DFT results

Calculations on a lithium dopant on a cadmium site (LiCd) in Na6CdCl8 (space group Fm-3m) with r2SCAN with HSE06 band edges yield a unpaired electrons (charge +1) of 0.00, a unpaired electrons (charge 0) of 1 and a unpaired electrons (charge -1) of 0.00.